Simulation summary

Task: estimate the r2SCAN meta-GGA result for the 151Eu Mössbauer parameters of Eu₂MnH₆ (Fm-3m, #225).
Answer: europium isomer shift referenced to EuF₃ -9.1 mm/s, Eu quadrupole coupling constant 5.18 mm/s, electric field gradient Vzz at Eu 4.12 ×10²¹ V/m² and (Vxx − Vyy)/Vzz at the Eu site 0.00